Calculated properties

## BiZnIn2O6 (R3)
r²SCAN shifted to the HSE06 gap results
theoretical absorption threshold measured from the band-gap energy: 0.37 eV
absorption threshold for vertical transitions at α = 10 μm⁻¹: 1.17 eV
absorption coefficient at 589 nm from direct transitions: 0.17 per μm
ideal solar cell efficiency for a 0.5 μm thick absorber with direct absorption only: 14.6 %

## monoclinic LiAm(CN2)2 (P2_1/m, #11)
r²SCAN shifted to the HSE06 gap results
theoretical absorption threshold measured from the band-gap energy: 0.04 eV
absorption threshold for vertical transitions at α = 10 μm⁻¹: 2.37 eV
absorption coefficient at 589 nm from direct transitions: 0.00 per μm
ideal solar cell efficiency for a 0.5 μm thick absorber with direct absorption only: 18.1 %

## triclinic Gd6NiCl10 (P-1, #2)
r²SCAN+rVV10 shifted to the HSE06 gap results
theoretical absorption threshold measured from the band-gap energy: 0.15 eV
absorption threshold for vertical transitions at α = 10 μm⁻¹: 1.21 eV
absorption coefficient at 589 nm from direct transitions: 12 per μm
ideal solar cell efficiency for a 0.5 μm thick absorber with direct absorption only: 25.3 %

## K2TeS4 (C2/m)
r²SCAN+rVV10 shifted to the HSE06 gap results
theoretical absorption threshold measured from the band-gap energy: 0.04 eV
absorption threshold for vertical transitions at α = 10 μm⁻¹: 2.69 eV
absorption coefficient at 589 nm from direct transitions: 0.00 per μm
ideal solar cell efficiency for a 0.5 μm thick absorber with direct absorption only: 13.0 %

## orthorhombic AcTeCl (Pnma, #62)
r²SCAN+rVV10 shifted to the HSE06 gap results
theoretical absorption threshold measured from the band-gap energy: 0.75 eV
absorption threshold for vertical transitions at α = 10 μm⁻¹: 3.45 eV
absorption coefficient at 589 nm from direct transitions: 0.00 per μm
ideal solar cell efficiency for a 0.5 μm thick absorber with direct absorption only: 7.2 %

## orthorhombic ordered Mg0.5Hg0.5S (Pmc2_1, #26)
r²SCAN shifted to the HSE06 gap results
theoretical absorption threshold measured from the band-gap energy: 0.08 eV
absorption threshold for vertical transitions at α = 10 μm⁻¹: 3.29 eV
absorption coefficient at 589 nm from direct transitions: 0.00 per μm
ideal solar cell efficiency for a 0.5 μm thick absorber with direct absorption only: 17.0 %

## monoclinic CsKVCl6 (Cm, #8)
r²SCAN+U+rVV10 shifted to the HSE06 gap results
theoretical absorption threshold measured from the band-gap energy: 0.31 eV
absorption threshold for vertical transitions at α = 10 μm⁻¹: 2.95 eV
absorption coefficient at 589 nm from direct transitions: 0.00 per μm
ideal solar cell efficiency for a 0.5 μm thick absorber with direct absorption only: 10.4 %

## monoclinic CsK2BP2 (C2/c, #15)
r²SCAN+rVV10 shifted to the HSE06 gap results
theoretical absorption threshold measured from the band-gap energy: 0.44 eV
absorption threshold for vertical transitions at α = 10 μm⁻¹: 2.90 eV
absorption coefficient at 589 nm from direct transitions: 0.00 per μm
ideal solar cell efficiency for a 0.5 μm thick absorber with direct absorption only: 5.5 %

## orthorhombic Tl3NbSe2S2 (Fmm2, #42)
r²SCAN shifted to the HSE06 gap with spin–orbit coupling results
theoretical absorption threshold measured from the band-gap energy: 0.34 eV
absorption threshold for vertical transitions at α = 10 μm⁻¹: 2.77 eV
absorption coefficient at 589 nm from direct transitions: 0.00 per μm
ideal solar cell efficiency for a 0.5 μm thick absorber with direct absorption only: 13.1 %

## orthorhombic Y3InTe6 (Cmc2_1, #36)
r²SCAN+rVV10 shifted to the HSE06 gap results
theoretical absorption threshold measured from the band-gap energy: 0.35 eV
absorption threshold for vertical transitions at α = 10 μm⁻¹: 2.46 eV
absorption coefficient at 589 nm from direct transitions: 5.4 per μm
ideal solar cell efficiency for a 0.5 μm thick absorber with direct absorption only: 20.8 %

## triclinic RuC4O4F6 (P-1, #2)
r²SCAN+rVV10 shifted to the HSE06 gap results
theoretical absorption threshold measured from the band-gap energy: 0.10 eV
absorption threshold for vertical transitions at α = 10 μm⁻¹: 3.94 eV
absorption coefficient at 589 nm from direct transitions: 0.00 per μm
ideal solar cell efficiency for a 0.5 μm thick absorber with direct absorption only: 4.8 %

## Li5FeBr8 (Cmmm)
r²SCAN+U shifted to the HSE06 gap results
theoretical absorption threshold measured from the band-gap energy: 0.07 eV
absorption threshold for vertical transitions at α = 10 μm⁻¹: 2.87 eV
absorption coefficient at 589 nm from direct transitions: 0.00 per μm
ideal solar cell efficiency for a 0.5 μm thick absorber with direct absorption only: 8.6 %

## trigonal Y6MnSn2S14 (P3, #143)
r²SCAN shifted to the HSE06 gap results
theoretical absorption threshold measured from the band-gap energy: 0.03 eV
absorption threshold for vertical transitions at α = 10 μm⁻¹: 3.62 eV
absorption coefficient at 589 nm from direct transitions: 0.00 per μm
ideal solar cell efficiency for a 0.5 μm thick absorber with direct absorption only: 10.2 %

## monoclinic Fr2VSeS2 (C2/m, #12)
r²SCAN+rVV10 shifted to the HSE06 gap results
theoretical absorption threshold measured from the band-gap energy: 0.11 eV
absorption threshold for vertical transitions at α = 10 μm⁻¹: 3.32 eV
absorption coefficient at 589 nm from direct transitions: 0.00 per μm
ideal solar cell efficiency for a 0.5 μm thick absorber with direct absorption only: 11.5 %

## monoclinic Y2CuFeO6 (P2_1/c, #14)
r²SCAN+U shifted to the HSE06 gap results
theoretical absorption threshold measured from the band-gap energy: 0.20 eV
absorption threshold for vertical transitions at α = 10 μm⁻¹: 1.96 eV
absorption coefficient at 589 nm from direct transitions: 47 per μm
ideal solar cell efficiency for a 0.5 μm thick absorber with direct absorption only: 22.2 %

## monoclinic Gd4CoCl5 (C2/m, #12)
r²SCAN+rVV10 shifted to the HSE06 gap results
theoretical absorption threshold measured from the band-gap energy: 0.58 eV
absorption threshold for vertical transitions at α = 10 μm⁻¹: 1.65 eV
absorption coefficient at 589 nm from direct transitions: 18 per μm
ideal solar cell efficiency for a 0.5 μm thick absorber with direct absorption only: 12.7 %

## monoclinic Na3Np2PuSe6 (C2/m, #12)
r²SCAN+rVV10 shifted to the HSE06 gap results
theoretical absorption threshold measured from the band-gap energy: 0.19 eV
absorption threshold for vertical transitions at α = 10 μm⁻¹: 1.76 eV
absorption coefficient at 589 nm from direct transitions: 12 per μm
ideal solar cell efficiency for a 0.5 μm thick absorber with direct absorption only: 25.1 %

## monoclinic K2MoH7 (C2/c, #15)
r²SCAN shifted to the HSE06 gap results
theoretical absorption threshold measured from the band-gap energy: 1.75 eV
absorption threshold for vertical transitions at α = 10 μm⁻¹: 3.59 eV
absorption coefficient at 589 nm from direct transitions: 0.00 per μm
ideal solar cell efficiency for a 0.5 μm thick absorber with direct absorption only: 0.6 %

## orthorhombic LaRuH5 (Immm, #71)
r²SCAN shifted to the HSE06 gap results
theoretical absorption threshold measured from the band-gap energy: 0.62 eV
absorption threshold for vertical transitions at α = 10 μm⁻¹: 3.76 eV
absorption coefficient at 589 nm from direct transitions: 0.00 per μm
ideal solar cell efficiency for a 0.5 μm thick absorber with direct absorption only: 12.5 %

## monoclinic Tl2GeBr4 (C2/m, #12)
r²SCAN+rVV10 shifted to the HSE06 gap results
theoretical absorption threshold measured from the band-gap energy: 0.25 eV
absorption threshold for vertical transitions at α = 10 μm⁻¹: 3.41 eV
absorption coefficient at 589 nm from direct transitions: 0.00 per μm
ideal solar cell efficiency for a 0.5 μm thick absorber with direct absorption only: 12.9 %

## NaPmTe2 (R-3m)
r²SCAN+rVV10 shifted to the HSE06 gap results
remark: 4f levels left out
theoretical absorption threshold measured from the band-gap energy: 1.06 eV
absorption threshold for vertical transitions at α = 10 μm⁻¹: 2.81 eV
absorption coefficient at 589 nm from direct transitions: 0.00 per μm
ideal solar cell efficiency for a 0.5 μm thick absorber with direct absorption only: 4.2 %

## monoclinic SrWN3 (C2/m, #12)
r²SCAN shifted to the HSE06 gap results
theoretical absorption threshold measured from the band-gap energy: 0.12 eV
absorption threshold for vertical transitions at α = 10 μm⁻¹: 2.36 eV
absorption coefficient at 589 nm from direct transitions: 0.00 per μm
ideal solar cell efficiency for a 0.5 μm thick absorber with direct absorption only: 15.3 %

## C2H6Ag2N12 (C2/c)
r²SCAN+rVV10 shifted to the HSE06 gap results
theoretical absorption threshold measured from the band-gap energy: 0.35 eV
absorption threshold for vertical transitions at α = 10 μm⁻¹: 2.27 eV
absorption coefficient at 589 nm from direct transitions: 1.7 per μm
ideal solar cell efficiency for a 0.5 μm thick absorber with direct absorption only: 14.9 %

## orthorhombic Sr2VN3 (Cmcm, #63)
r²SCAN shifted to the HSE06 gap results
theoretical absorption threshold measured from the band-gap energy: 0.12 eV
absorption threshold for vertical transitions at α = 10 μm⁻¹: 2.74 eV
absorption coefficient at 589 nm from direct transitions: 9.4 per μm
ideal solar cell efficiency for a 0.5 μm thick absorber with direct absorption only: 22.4 %